{"formula": "Sn2GePb5", "sg": "Cmm2, #35", "xc": "DFT (LDA)", "enthalpy of formation [eV atom⁻¹]": 0.17}
{"formula": "ordered Zn0.5Cd0.5Se0.75Te0.25", "sg": "Pm, #6", "xc": "DFT-r2SCAN", "enthalpy of formation [eV atom⁻¹]": -0.68}
{"formula": "HfTaW2", "sg": "R3m, #160", "xc": "DFT-r2SCAN", "enthalpy of formation [eV atom⁻¹]": -0.12}
{"formula": "bcc Mg", "xc": "DFT-r2SCAN", "enthalpy of formation [eV atom⁻¹]": 0.03}
{"formula": "Fe6Co", "sg": "R-3m, #166", "xc": "DFT-r2SCAN", "enthalpy of formation [eV atom⁻¹]": -0.07}
{"formula": "Bi2TeI", "sg": "R-3m, #166", "xc": "revTPSS", "remark": "doubtful: it includes the strain energy of another functional's geometry", "enthalpy of formation [eV atom⁻¹]": -0.29}
{"formula": "TaSi2", "sg": "Cmcm", "xc": "PET-OMat-S (machine-learned potential)", "enthalpy of formation [eV atom⁻¹]": -0.28, "measured": "TaSi2 (P6222): formation enthalpy = -28 kcal/mol (approximate value)"}
{"formula": "Mn3Si4", "sg": "I4/mmm, #139", "xc": "DFT (LDA)", "remark": "doubtful: it includes the strain energy of another functional's geometry", "enthalpy of formation [eV atom⁻¹]": -0.49}
{"formula": "ordered In0.8Al0.1Ga0.1P0.6Sb0.4", "sg": "C2, #5", "xc": "DFT-HSE06", "enthalpy of formation [eV atom⁻¹]": -0.27}
{"formula": "KAlP", "sg": "C2/m, #12", "xc": "DFT-r2SCAN", "enthalpy of formation [eV atom⁻¹]": -0.62}
{"formula": "Fe2OF3", "sg": "Cm", "xc": "r2SCAN+U", "enthalpy of formation [eV atom⁻¹]": -2.28}
{"formula": "TaMoAsBi", "sg": "Imm2", "xc": "DFT-PBEsol", "enthalpy of formation [eV atom⁻¹]": 0.17}
{"formula": "Li3AgLu4S8", "sg": "P-3m1, #164", "xc": "DFT-r2SCAN", "enthalpy of formation [eV atom⁻¹]": -1.92}
{"formula": "ZnPb4SeTe4", "sg": "Imm2, #44", "xc": "DFT-PBEsol", "enthalpy of formation [eV atom⁻¹]": -0.16}
{"formula": "Rh2AsTe", "sg": "P4mm, #99", "xc": "r2SCAN+rVV10", "enthalpy of formation [eV atom⁻¹]": -0.38}
{"formula": "Cs3Tl2PuO6", "sg": "C2/m, #12", "xc": "r2SCAN+U", "enthalpy of formation [eV atom⁻¹]": -1.76}